First-principles data

DFT-r2SCAN predicts that Cr2InB2 (Cmmm) (+4.5% uniaxial strain along [010], other dimensions held) has a density of states within about 0.2 eV of the Fermi energy of 0.719 states/eV per atom, an E_strain of 14.40 meV per atom and a uniaxial normal stress (compression negative) of 8.935 GPa.
r2SCAN with HSE06 band edges predicts that a N substitutional on O (NO) in orthorhombic SmSeO3Cl (Pnma, No. 62) (Wyckoff 8d, x = 0.14, y = 0.58, z = 0.07) has a number of unpaired electrons in the +3 charge state of 0.00, a number of unpaired electrons in the +2 charge state of 1, a number of unpaired electrons in the +1 charge state of 0.00, a number of unpaired electrons in the 0 charge state of 1 and a number of unpaired electrons in the -1 charge state of 0.00.
r2SCAN+U gives β-Co2SiO4 a hole effective mass along the c axis of 15 m_0 and a m*h,a of 20 m_0.
DFT-r2SCAN gives tetragonal GaCuV2 (P4/mmm, No. 123) an ε2 at 0.5 eV excluding the intraband (Drude) term of 40, an ε2 at 0.75 eV excluding the intraband (Drude) term of 23, an ε2 at 1 eV excluding the intraband (Drude) term of 18, an ε2 at 1.25 eV excluding the intraband (Drude) term of 17, an ε2 at 1.5 eV excluding the intraband (Drude) term of 18 and an ε2 at 2 eV excluding the intraband (Drude) term of 24.